Simulation summary

Compound & Symmetry & System & Method & Result & measured \\
\hline
KGaGeS$_4$ & I-4 & - & MACE-MPA-0 (machine-learned potential) & ΔE$_f$ -0.74 eV/atom & - \\
Cu$_2$CdSiTeS$_3$ & Cm & electron transport & r2SCAN + SOC & maximum S²σ/τ at 300 K for abs(S) ≥ 100 μV/K 1.8 ×10¹⁰ W/(m K² s); maximum S²σ/τ at 600 K for abs(S) ≥ 100 μV/K 7.3 ×10¹⁰ W/(m K² s); maximum S²σ/τ at 900 K for abs(S) ≥ 100 μV/K 22 ×10¹⁰ W/(m K² s) & - \\
ZrTe (11-20) [P-6m2]/BaZnO$_2$ (10-10) [P3$_1$21] junction & - & - & r2SCAN+rVV10 & shortest nearest-neighbor distance across the interface 1.95 Å; interfacial dipole energy 0.492 eV & - \\
IrPdZnAl & P4mm & - & r²SCAN & average Bader charge of Ir -1.69 e; average Bader charge of Pd -0.99 e; average Bader charge of Zn 0.53 e; average Bader charge of Al 2.15 e & - \\
Pd5Cu2Au5 & C2/m & - & r²SCAN & volume-normalised absorption cross-section of a small spherical particle in water over 400–700 nm 20 μm²/μm³; volume-normalised absorption cross-section of a small spherical particle in water over 700–1350 nm 5.0 μm²/μm³ & - \\
MoPt$_2$Cu intermetallic & Pmmm & - & PBEsol+DMFT & theoretical electronic band gap 0.00 eV & - \\
SrGeF & - & (11-20)-oriented slab, about 8 Å thick (on the ordered crystal's own axes), with Si for the outermost Ge & HSEsol & electron affinity χ 2.83 eV & - \\
palladium indium sulfide (PdIn$_5$S$_8$) & F-43m & - & r²SCAN & magnetic moment on the palladium atom 0.50 Bohr magnetons & - \\
Mg$_2$NiAg intermetallic & Fm-3m & - & r²SCAN & density of states N(E) averaged over approximately E$_F$ ± 0.2 eV 0.422 states/eV per atom; mean Fermi speed 8.135 10⁵ m/s; Drude ħω_p (rms average over x, y and z) 7.075 eV; direction-averaged ρλ 8.625 10⁻¹⁶ Ω m² & - \\
β-aluminum hydride & - & - & r²SCAN & formation energy relative to the convex hull 10 meV atom⁻¹; cohesive energy E$_c$ 2.71 eV/atom; calculated density 1.09 g/cm^3 & AlH3 (R-3c): cohesive energy 2.67 eV per atom, density 1.42 g/cm³ \\
barium bismuth nitride (Ba$_4$Bi$_2$N) & I4/mmm & - & r2SCAN+rVV10 & magnetic moment on the nitrogen atom 0.64 Bohr magnetons & - \\
yttrium monosulfide (YS) & F-43m & - & rSCAN & density of states N(E) averaged over approximately E$_F$ ± 0.2 eV 0.503 states/eV per atom; mean Fermi speed 5.767 10⁵ m/s & - \\